Computed values

At the learned potential, on a structure that it relaxed and DFT didn't level, the (0001) Ni₁₆LiSi₂₄Te₈ surface (R3̄m, no. 166) (slab: large) shows a hydrogen adsorption energy predicted by a machine-learning interatomic potential on a structure optimised by the potential rather than by DFT of 0.86 eV.